* InAlN<sub>2</sub> in Pna2<sub>1</sub>, nitrogen vacancy migration, ion charge: -3, path: the easiest that leads in all three directions: r2SCAN on a learned potential's paths 3D migration barrier 2.01 eV